Calculated properties

crystal; space group; theory; result
ordered Zr1.5Ti0.5NbN3; P3m1; MACE-MPA-0 (machine-learned potential); unit-cell volume (12 atoms) 135.0 Å³
LaVO4; P21/c; HSE; unit-cell volume (24 atoms) 333.8 Å³
K2Ag2TiS4; C222; r2SCAN+rVV10; "unit-cell volume 442.6 Å³; number of formula units Z 2"
GdSeS; P2_1/c; r²SCAN; unit-cell volume (12 atoms) 265.6 Å³
Ba2TaO3(BO3); P2_1; r²SCAN; unit-cell volume (20 atoms) 298.4 Å³
SnSi5; Imm2; GFN1-xTB (tight binding); "unit-cell volume 279.2 Å³; number of formula units Z 2"
WReP; Pnma; r²SCAN; unit-cell volume (Z = 4) 168.5 Å³
Zr5B4Cl; P-3m1; GGA-PBE; unit-cell volume (20 atoms) 313.2 Å³
Zr4Ir3RhPt4Zn4; P-43m; MACE-MPA-0 (machine-learned potential); unit-cell volume (Z = 1) 260.6 Å³
Al7PSb6; I-4m2; r2SCAN+SOC; "unit-cell volume 784.5 Å³; number of formula units Z 2"
SrMo2O7; Cmc21; r²SCAN; "unit-cell volume 541.6 Å³; number of formula units Z 4; volume per atom 13.54 Å³"
CoPtAl2; P4/mmm; GGA-PBE; "unit-cell volume 52.92 Å³; number of atoms in the cell 4"
ScHf3C3N; I4mm; r²SCAN; unit-cell volume (16 atoms) 196.2 Å³
Au3CuSn4; P-3m1; PET-OMat-S (machine-learned potential); "unit-cell volume 182.0 Å³; number of atoms in the cell 8; volume per atom 22.74 Å³"
RbBe3ZnPAs2; Pmm2; PET-OMAD-S (machine-learned potential); "unit-cell volume 143.6 Å³; number of formula units Z 1; volume per atom 17.95 Å³"
KSbTe; P21/m; r2SCAN+rVV10; unit-cell volume (Z = 2) 226.7 Å³
Ta2NbCN2; Ama2; r²SCAN; unit-cell volume (Z = 4) 280.0 Å³
InGaAl2O6; Cm; MACE-MPA-0 (machine-learned potential); "unit-cell volume 223.2 Å³; number of formula units Z 2"
Li2Ca3Zn2P4; C2/m; r2SCAN+rVV10; "unit-cell volume 432.1 Å³; number of formula units Z 2"
Hf2VZn; P4/mmm; PET-OMat-S (machine-learned potential); "unit-cell volume 72.86 Å³; number of atoms in the cell 4"
TiHfCN; P4/mmm; PET-OMAD-S (machine-learned potential); "unit-cell volume (4 atoms) 42.97 Å³; volume per atom 10.74 Å³"
Sr2Ti2Sb2OF2; I4/mmm; r²SCAN; "unit-cell volume (Z = 2) 355.2 Å³; volume per atom 19.73 Å³"
SrMg6Zn4; P-6m2; r2SCAN+rVV10+SOC; "unit-cell volume 230.2 Å³; number of atoms in the cell 11; volume per atom 20.92 Å³"
Ni2CuSi; Fm-3m; r²SCAN; unit-cell volume (Z = 4) 171.7 Å³
Ti2Ge; P4/nmm; vdW-DF2; "unit-cell volume 104.3 Å³; number of formula units Z 2; volume per atom 17.38 Å³"
Y4SnSbS2; P2/m; HSE03; "unit-cell volume 203.1 Å³; number of atoms in the cell 8"
Na7Ba4CaMg4SiO4(PO4)7; P1; r²SCAN; "unit-cell volume (56 atoms) 681.5 Å³; volume per atom 12.17 Å³"
AsPO2F6; P-1; r2SCAN+D3(BJ); "unit-cell volume (Z = 2) 256.7 Å³; volume per atom 12.84 Å³"
LiBa2AlS4; P2_1/m; GGA-PBEsol; "unit-cell volume 385.1 Å³; number of formula units Z 2; volume per atom 24.07 Å³"
InAlGa4PAs5; Cm; PET-OMat-S (machine-learned potential); "unit-cell volume 580.3 Å³; number of formula units Z 2"
hexagonal YAlO3; P63/mmc; optB86b-vdW; unit-cell volume (10 atoms) 118.3 Å³
Pt6AlGe; I-42m; HSE; unit-cell volume (16 atoms) 238.2 Å³